Calculations on Ca8Zn6CdGa (Cmmm) with DFT (PBEsol) yield an atomic volume of 24.1 Å^3/atom. Calculations on ScCu (Pm-3m) (lattice fixed to that of ScAg) with DFT (r2SCAN) yield a near-Fermi-level density of states (DOS, window half-width ≈ 0.2 eV) of 0.737 states/eV per atom, a mean Fermi speed of 4.962 10⁵ m/s, a VRH shear modulus G of 28.70 GPa, an E_VRH of 71.36 GPa, a stiffness matrix element C11 of 80.78 GPa and a stiffness matrix element C12 of 29.06 GPa. Calculations on SrRhIr2Ga4 (R-3m) with DFT (r2SCAN) yield an atomic volume of 17.7 Å^3/atom. Calculations on Nb2InC (R-3m) with DFT (r2SCAN) yield a calculated band gap Eg of 0.00 eV. In experiments on Nb2InC (P63/mmc), the band gap is 0 eV (a metal, no gap). With SevenNet-0 (machine-learned potential), we obtain for VPd2Au (P4/mmm) (-1.5% uniaxial strain along [100]) a lowest zone-center optical phonon frequency (negative if imaginary) of 68.89 cm-1. Calculations on Rb3(SeO4)2 (C2) with DFT (r2SCAN) yield a formation energy relative to the convex hull of 69 meV/atom, a cohesion energy of 3.59 eV per atom and a calculated density of 3.82 g/cm^3. Calculations on BaNi2Ga2 (Fddd) with DFT (r2SCAN) yield an interband ε2 at 3 eV of 7.5 and an interband ε2 at 5 eV of 5.6. Calculations on Zn5Se4S (R3m) with DFT (r2SCAN) yield a largest electro-optic tensor element rij of 2.70 pm/V, a maximum n³r of 41.6 pm/V and a highest n³r normalized by the relative permittivity in the field direction of 4.48 pm/V. Calculations on glassy Zn0.32Al0.25In0.25Zr0.18O1.43 with r²SCAN+rVV10 (remark: a learned potential made the glass) yield a mass density (ρ) of 5.27 g/cm^3. Calculations on a substitutional Y impurity at the Al site (Y(Al)) in 2H-AlN with PBE0 (remark: at or just beyond a band edge in HSE06) yield an acceptor ionization energy (−1/0) of 6.24 eV and a trap depth Ec − Et (−1/0) of 0.08 eV. With DFT (r2SCAN), we obtain for La3Y2Rh2 (C2/m) a Fermi-level density of states of 0.89 per eV per atom. Calculations on SrCuAu4In2 (R-3m) with DFT (r2SCAN) yield an atomic volume of 21.4 Å^3/atom. With DFT (r2SCAN), we obtain for La11Mg9Co4 (Cmmm) a magnetization M of 0.14 Bohr magnetons per atom. Calculations on HfTi2S6 (P-31m) with r²SCAN+rVV10 yield a max. phonon frequency of 382 cm-1, a maximum ωLO(Γ) of 377 cm-1, a mean phonon frequency of 227 cm-1, a Debye temperature from the mean phonon frequency of 436 K, a max. phononic bandgap width of 0 cm-1 and a zero-point vibrational energy (ZPVE) of 42.2 meV/atom. Calculations on CaNiH3BP2O10 (C2/c) with r²SCAN+U yield a compression modulus of 81 GPa. Calculations on BiSb2 (P-3m1) with r²SCAN+rVV10 yield an unscreened free-electron (Drude) plasma energy of 1.96 eV, a lowest volume plasmon energy Ep of 14.94 eV, a LSPR quality factor −ε′/ε″ (λ = 633 nm) of 0.18, a solar-weighted absorptance of an optically thick sample of 28 %, a T_vis of a 10 nm film of 8 % and a width of the hyperbolic region of 0.00 eV.